| compound | space group | theory | result |
|---|---|---|---|
| lead magnesium selenide (PbMgSe$_{2}$) | No. 38 | r²SCAN+rVV10 | cell volume (8 atoms) 209.6 Å³; volume per atom 26.20 Å³ |
| ordered Hf$_{0.5}$Ti$_{0.5}$Ta$_{2}$NbC$_{4}$ | No. 2 | DFT-r2SCAN | cell volume V (16 atoms) 179.4 Å³ |
| ordered Zr$_{0.125}$Hf$_{0.875}$Si | No. 65 | DFT-PBEsol | unit cell volume (32 atoms) 544.5 Å³; volume per atom 17.01 Å³ |
| Cd$_{3}$O$_{2}$F$_{2}$ | No. 14 | DFT-r2SCAN | unit cell volume 215.3 Å³; number of formula units Z 2 |
| magnesium tin bromide (MgSn$_{3}$Br$_{8}$) | No. 166 | r²SCAN+rVV10 | conventional cell volume (hexagonal axes, Z = 3) 1143 Å³ |
| Y5Si3H | P63/mcm | DFT-r2SCAN | volume of the conventional unit cell (Z = 2) 389.3 Å³ |
| TiCu$_{2}$Al$_{3}$ intermetallic | No. 123 | HISS | unit cell volume 84.26 Å³; number of formula units Z 1; volume per atom 14.04 Å³ |
| tin selenide (Sn$_{2}$Se$_{3}$) | No. 164 | rVV10 | cell volume V 137.1 Å³; number of atoms in the cell 5; volume per atom 27.42 Å³ |
| RuRh$_{3}$In$_{4}$ intermetallic | No. 229 | r²SCAN+rVV10 | unit-cell volume 259.4 Å³; number of formula units Z 2 |
| aluminum nitride (AlN) | No. 216 | DFT-r2SCAN | volume of the unit cell 83.44 Å³; number of atoms in the cell 8 |
| AuTl$_{2}$ intermetallic | No. 140 | DFT-PBE | volume of the conventional unit cell 317.9 Å³; number of formula units Z 4; volume per atom 26.49 Å³ |
| Hf$_{3}$C$_{2}$N | No. 164 | r²SCAN-L | unit cell volume (Z = 1) 73.18 Å³ |
| 4H-SiC | No. 186 | DFT-PBE | volume of the unit cell 84.37 Å³; number of atoms in the cell 8 |
| sinoite (Si$_{2}$N$_{2}$O) | - | DFT-r2SCAN | volume of the conventional unit cell 237.4 Å³; number of atoms in the cell 20 |
| TiPtAl$_{2}$ intermetallic | No. 123 | MACE-MPA-0 (machine-learned potential) | cell volume 61.20 Å³; number of formula units Z 1 |
| ordered In$_{0.6}$Al$_{0.4}$As$_{0.4}$P$_{0.6}$ | No. 8 | DFT-PBE | conventional cell volume 503.0 Å³; number of atoms in the cell 20 |
| LiBa2Mg2N3 | P63/mmc | DFT-r2SCAN | volume of the unit cell 258.4 Å³; number of formula units Z 2; volume per atom 16.15 Å³ |
| YIr4B4 | P42/nmc | DFT-PBE | unit-cell volume 217.4 Å³; number of atoms in the cell 18 |
| rock-salt TiC | Fm-3m | DFT-HSE06 | unit-cell volume (Z = 4) 79.78 Å³ |
| iron germanide (Fe$_{2}$Ge$_{3}$) | No. 116 | rev-vdW-DF2 | unit-cell volume 271.4 Å³; number of atoms in the cell 20; volume per atom 13.57 Å³ |
| Sc5Y2N7 | R-3m | DFT-PBE | unit cell volume (hexagonal axes) 522.1 Å³; number of formula units Z 3 |
| thallium arsenide (TlAs$_{2}$) | No. 191 | DFT-PBEsol | cell volume 65.78 Å³; number of atoms in the cell 3 |
| lead tin oxide (Pb$_{3}$SnO) | No. 221 | DFT-PBEsol | conventional cell volume (5 atoms) 124.8 Å³ |
| potassium lanthanum erbium sulfide (K$_{3}$LaEr$_{2}$S$_{6}$) | No. 12 | r²SCAN+rVV10 | cell volume V (24 atoms) 627.4 Å³ |